When CaCoAgGe2 in F222 is calculated with HSE (remark: doubtful), the unit cell volume is 385.1 Å³ and the number of formula units Z is 4.
When Mg2SnGeO6 in Cm is calculated with GGA-PBEsol, the unit cell volume (20 atoms) is 236.5 Å³ and the volume per atom is 11.82 Å³.
We ran PET-OMat-S (machine-learned potential) on TlZn3PAs2 in No. 187 and found that its unit cell volume is 156.5 Å³ and its number of atoms in the cell is 7.
When RuAgF7 in No. 15 is calculated with r2SCAN+rVV10, the unit cell volume is 528.5 Å³ and the number of formula units Z is 4.
When AlGaInN3 in No. 8 is calculated with GGA-PBE, the unit cell volume (Z = 2) is 151.5 Å³.
When SnN2H6Br2 in No. 12 is calculated with r2SCAN+rVV10, the unit cell volume is 326.9 Å³, the number of atoms in the cell is 22 and the volume per atom is 14.86 Å³.
When α-Sr3(PO4)2 in R-3m is calculated with r2SCAN+rVV10, the unit cell volume (hexagonal axes, 39 atoms) is 491.8 Å³.
We ran r2SCAN+rVV10 on HoCu4Al8 in I4/mmm and found that its unit cell volume is 384.8 Å³ and its number of formula units Z is 2.